orthorhombic VCoGe (Pnma) by r²SCAN -> maximum first-shell bond length around germanium 2.600 angstrom
KTaTeO6 (P-31c) by r²SCAN -> V$_{zz}$(K) -1.27 ×10²¹ V/m², EFG asymmetry parameter η at the K site 0.00, magnitude of e²qQ/h at the K site 1.85 MHz, K NQR frequency ν$_{NQR}$ (highest line) 0.927 MHz, V$_{zz}$(Ta) 13.3 ×10²¹ V/m², EFG asymmetry parameter η at the Ta site 0.00
orthorhombic MgVCrCuZnSn (Cmcm) by r²SCAN -> maximum on-site magnetic moment 2.37 μB, μ$_{0M}$ 0.00 T, magnitude of the spin polarisation of the Fermi-level density of states 0.00 %
2L-NbFeTe$_{2}$ by r2SCAN+rVV10 (remark: this method failed a lab check: work of separation) -> reversible work of separation per unit interface area 0.354 J/m2
hexagonal Zn$_{4}$InGaO$_{7}$(0001) (P6$_{3}$/mmc), top layer half a plane of GaO, then O, from the bulk band edges by r²SCAN -> E$_{vac}$ − E$_{CBM}$ 4.73 eV
orthorhombic CaIrSn$_{2}$ (Cmcm) by r²SCAN -> colour parameter L* 74, color coordinate a* -2, b* coordinate in CIELAB colour space 1, C* (CIELAB color) 2
triclinic C$_{12}$H$_{32}$Br$_{2}$CuO$_{10}$ (P$\bar{1}$) by r2SCAN+rVV10 -> E$_{f}$ -0.50 eV per atom
tetragonal ordered AgIn$_{0.5}$Ga$_{0.5}$Se$_{2}$ (I$\bar{4}$), vacant In site ($\mathrm{Va_{In}}$), at the defect's most favorable μ limit by r2SCAN+rVV10 with HSE06 band edges (remark: further charges may be stable) -> formation energy E$_{f}$ of the defect with charge +3 for a Fermi level at the top of the valence band 2.31 eV, formation energy E$_{f}$ of the defect with charge +2 for a Fermi level at the top of the valence band 2.05 eV, formation energy E$_{f}$ of the defect with charge +1 for a Fermi level at the top of the valence band 2.14 eV, formation energy E$_{f}$ of the defect with charge -2 for a Fermi level at the top of the valence band 3.23 eV, formation energy E$_{f}$ of the defect with charge -3 for a Fermi level at the top of the valence band 4.36 eV
monoclinic NaTl(SO$_{4}$)$_{2}$ (C2/m) by r²SCAN -> occupation n_6s per Tl atom 0.7, barycentre of the filled part of the Tl 6s band referenced to the valence band edge E$_{v}$ -6.55 eV, occupation n_6p per Tl atom 0.7, barycentre of the filled part of the Tl 6p band referenced to the valence band edge E$_{v}$ -5.53 eV, occupation n_3p per S atom 1.2, barycentre of the filled part of the S 3p band referenced to the valence band edge E$_{v}$ -6.02 eV
KIrSe2 (P-3m1) by optB88-vdW -> C$_{13}$ 34.92 GPa, C$_{33}$ 88.62 GPa, C$_{44}$ 29.54 GPa, Poisson's ratio from the Hill-averaged bulk and shear moduli 0.278, polycrystalline longitudinal sound velocity 3.841 km/s, transverse acoustic velocity v$_{T}$ in polycrystalline form 2.131 km/s
hexagonal ZrAuGa(11$\bar{2}$0) (P$\bar{6}$m2), 6.5 Å thick by HSE06 -> computed E$_{g}$ 0.00 eV
tetragonal Cu$_{2}$HgI$_{4}$, under uniaxial strain of +3% in the [001] direction by GFN1-xTB (tight binding) (remark: without LO-TO splitting) -> highest phonon wavenumber at q = 0 (without LO–TO splitting) 182 cm-1
monoclinic La$_{4}$MgTe$_{7}$ (Cm) by r2SCAN+rVV10 -> energy above the ground-state hull 63 meV/atom, cohesive energy of the solid 4.70 eV per atom, mass density 5.90 g cm⁻³, ΔE$_{f}$ with SOC -1.673 eV per atom
tetragonal PbLa$_{4}$Se$_{3}$ (I4/mmm) by r2SCAN+rVV10 -> DOS at E$_{F}$ with SOC 0.41 per eV per atom
orthorhombic SrRhH$_{5}$ (Pbcm) by r²SCAN -> average volume of strontium atoms by Bader partitioning 17.9 Å³, average volume of rhodium atoms by Bader partitioning 17.3 Å³, average volume of hydrogen atoms by Bader partitioning 7.1 Å³
orthorhombic Mg$_{2}$PdPt$_{5}$ (Pbam) by r²SCAN -> C$_{abs}$/V of a small sphere in water (400–700 nm) 15 μm²/μm³, C$_{abs}$/V of a small sphere in water (700–1350 nm) 3.8 μm²/μm³
trigonal Rb$_{3}$Na$_{2}$ZnF$_{9}$ (P$\bar{3}$m1) by r²SCAN -> magnetic moment 0.13 μB per atom
LiBaBi (P63/mmc) by MGGAC -> computed minimum direct band gap 1.278 eV
cubic Y$_{6}$Mg$_{23}$ (Fm$\bar{3}$m), H interstitial defect ($\mathrm{H_{i}}$) by r²SCAN -> change in total magnetization of the cell upon insertion of one H atom 0.00 μB
CuBe2AlS4 (Pc) by r²SCAN -> G-modulus 51 GPa, Young's modulus of elasticity 130 GPa
monoclinic YbZnF$_{4}$ (P2$_{1}$/c) by r²SCAN -> volume 12.6 Å³/atom
trigonal ordered Ba$_{0.5}$Ca$_{0.5}$SO$_{4}$ (P$\bar{3}$m1) by r²SCAN -> compression modulus 58 GPa
rhombohedral Na$_{2}$ZrCl$_{6}$ (R$\bar{3}$) by HSE06+D3 -> lowest q = 0 optical phonon frequency ν$_{opt}$ (minus sign if imaginary) 41.50 cm-1
rhombohedral ordered In$_{0.4}$Ga$_{0.6}$Sb$_{0.6}$As$_{0.4}$ (R3m) by MACE-MPA-0 (machine-learned potential) -> C$_{44}$ 19.56 GPa, Poisson's ratio from the Hill-averaged bulk and shear moduli 0.298, empirical Vickers hardness estimate 3.336 GPa, polycrystalline longitudinal sound velocity 3.805 km/s, transverse acoustic velocity v$_{T}$ in polycrystalline form 2.042 km/s, Debye temperature from elastic constants 218.7 K